With r2SCAN + spin-orbit coupling, we obtain for RhCo2ScB [P4/mmm] an orbital contribution to the Co magnetic moment with spins oriented along the a axis of 0.042 μ_B. Calculations on a vacancy–hydrogen defect pair (V(Te)–H(i)) in zinc blende CdTe with r²SCAN yield a metastable (1-/0) acceptor level above the valence band of 0.65 eV.